Calculated properties

CsHf2Te3Se (P21/m) by r²SCAN+rVV10 -> unit-cell volume 981.1 Å³, number of atoms in the cell 28
hexagonal ScPdGa intermetallic (P$\bar{6}$m2) by PET-OMat-S (machine-learned potential) -> unit-cell volume 53.09 Å³, number of formula units Z 1, volume per atom 17.70 Å³
PtRhNiAl3 (P4mm) by PBEsol -> unit-cell volume 78.46 Å³, number of formula units Z 1
orthorhombic copper antimonide CuSb$_2$ (Pnnm) by revTPSS -> unit-cell volume (6 atoms) 134.6 Å³, volume per atom 22.44 Å³
CoCuAl2 (P4/mmm) by PBE -> unit-cell volume (Z = 1) 49.99 Å³
LiAu3 (Pm-3m) by LDA -> unit-cell volume 61.71 Å³, number of formula units Z 1
trigonal zirconium titanium tin sulfide ZrTiSnS$_6$ (P3m1) by r²SCAN+rVV10 -> unit-cell volume 195.6 Å³, number of formula units Z 1, volume per atom 21.74 Å³
rhombohedral indium aluminum nitride In$_3$AlN$_4$ (R3m) by PET-OMat-S (machine-learned potential) -> unit-cell volume (hexagonal axes) 352.3 Å³, number of formula units Z 3
hexagonal SrAuBi intermetallic (P$\bar{6}$m2) by r²SCAN -> unit-cell volume 92.00 Å³, number of formula units Z 1
cubic TaScSrBaO$_6$ (F$\bar{4}$3m) by PBEsol -> unit-cell volume 535.8 Å³, number of atoms in the cell 40, volume per atom 13.39 Å³
monoclinic potassium zirconium oxide KZrO$_3$ (C2/m) by HSE06 -> unit-cell volume 289.1 Å³, number of atoms in the cell 20, volume per atom 14.46 Å³
cubic yttrium nickel antimonide YNiSb (F$\bar{4}$3m) by MS2 -> unit-cell volume (Z = 4) 250.0 Å³